compound & space group & method & result \\
\hline
Au4Ba3P2 & #12 & r²SCAN+rVV10 & volume of the unit cell (18 atoms) 470.9 Å³ \\
Nb2O8TaV & #21 & DFT (PBEsol) & unit cell volume (Z = 2) 288.7 Å³; volume per atom 12.03 Å³ \\
fcc Cu & - & DFT (PBE) & conventional cell volume (4 atoms) 47.94 Å³; volume per atom 11.98 Å³ \\
Ba2O8SnTi2 & #12 & rigid-ion Morse (force field) & conventional cell volume (26 atoms) 403.1 Å³; volume per atom 15.50 Å³ \\
GeSi5 & #36 & DFT (LDA) & unit cell volume (Z = 4) 518.9 Å³ \\
O10Ta3V & #38 & DFT (PBEsol) & volume of the unit cell 456.1 Å³; number of formula units Z 2 \\
LaLiSe2 & #166 & SevenNet-l3i5 (machine-learned potential) & unit cell volume (hexagonal axes, Z = 3) 313.9 Å³; volume per atom 26.16 Å³ \\
Li4Sn & Fm-3m & DFT (r2SCAN) & conventional cell volume (Z = 12) 1427 Å³ \\
L12 Cu3Ag & Pm-3m & PET-MAD-S 1.6 (machine-learned potential) & conventional cell volume 51.92 Å³; number of atoms in the cell 4 \\
GaInP3Rb3 & #174 & r²SCAN+rVV10 & unit cell volume (Z = 1) 245.1 Å³; volume per atom 30.64 Å³ \\
BeCuSeTe & Cc & PET-MAD-S 1.6 (machine-learned potential) & volume of the conventional unit cell 338.8 Å³; number of atoms in the cell 16 \\
GaRh7 & #225 & mBEEF & cell volume 431.8 Å³; number of formula units Z 4 \\
CdTl4P4S & R3m & HISS & unit cell volume (hexagonal axes) 789.5 Å³; number of formula units Z 3 \\
CoTa5W4 & #123 & DFT (r2SCAN) & unit cell volume 162.9 Å³; number of formula units Z 1 \\
Sn3HgS4 & Cmmm & DFT (PBEsol) & unit cell volume (16 atoms) 363.7 Å³; volume per atom 22.73 Å³ \\
N3Nb2Ta & #190 & DFT (PBEsol) & volume of the unit cell 134.7 Å³; number of formula units Z 2; volume per atom 11.23 Å³ \\